Y4CuAg3Se8 in P3m1 was studied in hybrid DFT (HSE06), where its volume of the unit cell (16 atoms) equals 411.1 Å³.
Within DFT (r2SCAN), Li2Zn3O4 in Pmn2_1 is found to have a volume of the unit cell of 191.7 Å³ and a number of atoms in the cell of 18.
BaCoO2 in Cmcm was studied in hybrid DFT (HSE06), where its volume of the unit cell (Z = 4) equals 258.1 Å³ and its volume per atom equals 16.13 Å³.
RbLaNb2O7 in Ima2 was studied in DFT (PBEsol), where its volume of the unit cell (Z = 4) equals 658.7 Å³ and its volume per atom equals 14.97 Å³.
Pd4InSi in Pnma was studied in DFT (r2SCAN), where its volume of the unit cell equals 376.3 Å³ and its number of formula units Z equals 4.
LuBiH2O2S2 in Pm was studied in hybrid DFT (HSE06), where its volume of the unit cell (Z = 1) equals 129.5 Å³.
Within MACE-MPA-0 (machine-learned potential), marcasite-type iron diselenide in Pnnm is found to have a volume of the unit cell (6 atoms) of 98.00 Å³ and a volume per atom of 16.33 Å³.
Tl2GeSe3 in P-1 was studied in r2SCAN+rVV10, where its volume of the unit cell (12 atoms) equals 349.1 Å³ and its volume per atom equals 29.09 Å³.
Within DFT (PBEsol), K3NbO4 in I4/mmm is found to have a volume of the unit cell (Z = 2) of 252.2 Å³.
LiIrIn2 in Fm-3m was studied in DFT (r2SCAN), where its volume of the unit cell (16 atoms) equals 272.0 Å³.
Within DFT (r2SCAN), TaCu in Pmmn is found to have a volume of the unit cell of 60.00 Å³, a number of formula units Z of 2 and a volume per atom of 15.00 Å³.
Within HSE06+D3, C10Br8 in P2_1/c is found to have a volume of the unit cell (Z = 2) of 822.9 Å³ and a volume per atom of 22.86 Å³.
Ga2GeSe in I-42d was studied in DFT (r2SCAN), where its volume of the unit cell (16 atoms) equals 380.5 Å³.
Within GFN1-xTB (tight binding), W3ReS4Se4 in P3m1 (remark: doubtful: it relaxed to a cell whose proportions differ from the given one's by over 8%) is found to have a volume of the unit cell (Z = 1) of 215.9 Å³ and a volume per atom of 17.99 Å³.
TaSe5 in Cmcm was studied in r2SCAN+D3(BJ), where its volume of the unit cell (Z = 4) equals 593.3 Å³ and its volume per atom equals 24.72 Å³.
Within DFT (PBEsol), Zr2GaC in R3m is found to have a volume of the unit cell (hexagonal axes) of 199.3 Å³, a number of formula units Z of 3 and a volume per atom of 16.61 Å³.
Within r2SCAN+rVV10, LaPa3C4 in P4/mmm is found to have a volume of the unit cell of 137.0 Å³ and a number of atoms in the cell of 8.
Ca3ZnO in Pm-3m was studied in DFT (r2SCAN), where its volume of the unit cell equals 110.8 Å³, its number of atoms in the cell equals 5 and its volume per atom equals 22.16 Å³.
Ge5Si8C in R3m was studied in GFN1-xTB (tight binding), where its volume of the unit cell (hexagonal axes, Z = 3) equals 886.7 Å³ and its volume per atom equals 21.11 Å³.
Within optB88-vdW, La2CuN3 in Immm is found to have a volume of the unit cell of 184.1 Å³, a number of formula units Z of 2 and a volume per atom of 15.34 Å³.
Within DFT (PBE), Cr3Mn3Zn2C2 in P-4m2 is found to have a volume of the unit cell (Z = 1) of 116.4 Å³ and a volume per atom of 11.64 Å³.
Be4S3O in P-43m was studied in r2SCAN-L, where its volume of the unit cell (Z = 1) equals 97.71 Å³ and its volume per atom equals 12.21 Å³.
Within MACE-MPA-0 (machine-learned potential), V3Mn3Pb2 in Pm is found to have a volume of the unit cell (Z = 1) of 129.1 Å³.
Within r2SCAN+U+rVV10, O1-nickel(IV) oxide in P-3m1 is found to have a volume of the unit cell (3 atoms) of 28.89 Å³.
Within DFT (r2SCAN), CaTi2Sb2O in P4/mmm is found to have a volume of the unit cell of 127.4 Å³, a number of formula units Z of 1 and a volume per atom of 21.24 Å³.
Within WC, Ga3InSb4 in R3m is found to have a volume of the unit cell (hexagonal axes) of 735.3 Å³ and a number of atoms in the cell of 24.
stannite CZGS in I-42m was studied in SG4, where its volume of the unit cell (16 atoms) equals 290.0 Å³ and its volume per atom equals 18.12 Å³.
Within DFT (r2SCAN), CuOsO3 in R-3 is found to have a volume of the unit cell (hexagonal axes) of 327.9 Å³ and a number of atoms in the cell of 30.
Cs2OsO2Br4 in C2/m was studied in WC, where its volume of the unit cell (Z = 2) equals 581.5 Å³ and its volume per atom equals 32.30 Å³.
Within MN15, Ag2ZnGeS3Te in Cm is found to have a volume of the unit cell (Z = 2) of 368.6 Å³.
Within MACE-MPA-0 (machine-learned potential), LiH2AlCO5 in Imma is found to have a volume of the unit cell of 378.0 Å³ and a number of formula units Z of 4.
PbZn4Te5 in R-3m was studied in DFT (PBEsol), where its volume of the unit cell (hexagonal axes) equals 735.1 Å³ and its number of formula units Z equals 3.